Computed values

crystal	symmetry	system	functional	remark	result
CaMg7O8	P3m1, trigonal	-	r2SCAN	-	lowest optical phonon at the zone centre (negative if imaginary) 130.2 cm⁻¹; mean electronic relative permittivity 2.892; long-wavelength refractive index (mean over directions) 1.701; birefringence (extraordinary less ordinary index) 0.016
SrHfxZr1−xO3 (x = 0.875)	I4/mcm, tetragonal	chemically disordered alloy	HSE06	The cell didn't keep the structure that is given, since the atoms of one kind of site moved 0.35 Å together, so its values are those of a distorted form	calculated band gap 5.71 eV
PbGe2Te3	P2_1/m, monoclinic	-	PBEsol	-	mean distance from the Te site to its 6 nearest neighbours 3.066 Å
C15H9BrN2O	P-1, triclinic	-	r²SCAN+rVV10	-	energy above hull 331 meV/atom; cohesive energy 5.34 eV/atom; density 1.72 g/cm³
trigonal SrZn2As2 (10-11) with a rhombohedral MoB2 (10-14) overlayer	-	-	r²SCAN+rVV10	this method failed a lab check: work of separation	work of separation 1.44 J/m²
SrZnB2O5	C2, monoclinic	-	r2SCAN	-	bulk modulus 68 GPa
Ba2InP2	Cmc2_1, orthorhombic	(001)-plane biaxial strain: +1.5%, cell clamped out of plane	r2SCAN	-	mean distance to the nearest neighbour 2.890 Å; shortest distance from P to its first shell of neighbours 2.601 Å; longest distance from P to its first shell of neighbours 2.683 Å
ZrNi6Al	P4/mmm, tetragonal	-	r2SCAN	-	volume 11.9 Å³/atom